Simulation summary

According to r2SCAN with spin–orbit coupling, KPaI6 (C2/m) has a valence spin splitting of 0.00 meV, a valence spin splitting coefficient α of 0.00 eV Å, a conduction spin splitting of 0.00 meV and a conduction spin splitting coefficient α of 0.00 eV Å.

At the r2SCAN+rVV10 shifted to the HSE06 gap level, trigonal ZnNpBr6 (zinc neptunium bromide) (P-31m) shows a refractive index at 589 nm (across c) of 2.00 and a refractive index at 589 nm (along c) of 2.10.

According to PBEsol, tetragonal TiNbWAl intermetallic (P4mm) has an elastic constant C13 of 123.7 GPa, an elastic constant C33 of 230.2 GPa, an elastic constant C44 of 81.86 GPa, a Poisson's ratio (Hill average) of 0.306, a longitudinal speed of sound in a polycrystal of 5.482 km/s and a transverse speed of sound in a polycrystal of 2.897 km/s.

According to r2SCAN, SrCrO4 (P21/c) has a shear modulus of 28.7 GPa, a Young's modulus of 74.4 GPa, a Poisson ratio of 0.30, a density of 3.94 g/cm³, a hydrostatic bulk modulus of 60.6 GPa and a universal anisotropy index of 1.1. When it is measured, the density is 3.895 g/cm³ (monoclinic, 288 K).

At the HSE06 with spin–orbit coupling level, holes in the valence band of monoclinic tantalum tetrachloride (TaCl4) (C2/m) (remark: The holes are so heavy that they may hop rather than move in bands, which the calculation assumes) shows a Seebeck coefficient at 300 K (doping 1e+18 per cm³) of 772 μV/K, a Seebeck coefficient at 300 K (doping 1e+19 per cm³) of 574 μV/K, a Seebeck coefficient at 300 K (doping 1e+20 per cm³) of 375 μV/K and a Seebeck coefficient at 300 K (doping 1e+21 per cm³) of 167 μV/K.

At the r2SCAN+U+rVV10 level, monoclinic CuAmBr6 (copper americium bromide) (C2/m) shows a sizes of spin moments (with spin-orbit coupling, Cu) of 0.47 μB, a sizes of spin moments (with spin-orbit coupling, Am) of 5.19 μB, a sizes of spin moments (with spin-orbit coupling, Br) of 0.14 μB and a net spin moment (with spin-orbit coupling) of 3.91 μB per formula unit.

At the r2SCAN level, monoclinic BaTbAgS3 (barium terbium silver sulfide) (C2/m) shows a shear modulus of 30 GPa and a Young's modulus of 78 GPa.

According to HSE06, a B(i) center in a-O0.6667Zr0.1667Si0.1667 (remark: this method failed its lab check; a learned potential made the glass) has a standard deviation over sites of the transition level above valence band (+3/+2) of 0.41 eV, a standard deviation over sites of the transition level above valence band (+2/+1) of 0.35 eV and a standard deviation over sites of the transition level above valence band (+3/+1) of 0.13 eV.